DFT-r2SCAN predicts that the La-Pt-Zn compound La2Pt6Zn (P-3m1) (remark: metallic, and in good metals electrons carry most of the heat) has a bulk over shear modulus of 3.71, a longitudinal sound speed of 3.73 km/s, a transverse sound speed of 1.66 km/s, a mean sound speed of 1.87 km/s, a Debye temperature of 209 K and a minimum lattice thermal conductivity of 0.55 W/(m K). DFT-r2SCAN predicts that Sr4Bi6O19 (I23) has a mean Bader charge (Sr) of 1.68 e, a mean Bader charge (Bi) of 2.60 e and a mean Bader charge (O) of -1.17 e.